Calculated properties

According to r²SCAN+rVV10, the ordered GeSe0.25S0.75 (001) surface in Pm (S termination above Ge, Ge, S and S, from the bulk band edges) has a VBM depth below vacuum of 5.1 eV.